Simulation summary

Task: estimate the HSE06 result for substitutional zirconium on the indium site in epsilon-In$_{2}$S$_{3}$ (remark: further charges may be stable).
Answer: E(+1/0) - E$_{VBM}$ 1.39 eV and E$_{CBM}$ - E(+1/0) 0.00 eV